Simulation summary

Rb3K4NaCl8 in R-3m / r2SCAN+rVV10 / cell volume (hexagonal axes) 1496 Å³ / number of formula units Z 3 / volume per atom 31.16 Å³
MgZrIrAl in F-43m / rSCAN / cell volume 264.2 Å³ / number of atoms in the cell 16
TaWAs2Cl2 in P-6m2 / PBE+D3(BJ) / cell volume 110.2 Å³ / number of atoms in the cell 6 / volume per atom 18.37 Å³
In2NAs in P3m1 / PET-OMat-S (machine-learned potential) / cell volume 89.30 Å³ / number of atoms in the cell 4
SnGeTe2 in Cm / PET-OMat-S (machine-learned potential) / cell volume (8 atoms) 246.6 Å³
CuCo2(PO4)2 in P21/c / r2SCAN+U / cell volume (26 atoms) 320.6 Å³ / volume per atom 12.33 Å³
CaNi3Cu2 in P6/mmm / DFT (r2SCAN) / cell volume (6 atoms) 82.56 Å³
VNi3Si8 in Cmmm / DFT (r2SCAN) / cell volume 324.4 Å³ / number of formula units Z 2 / volume per atom 13.51 Å³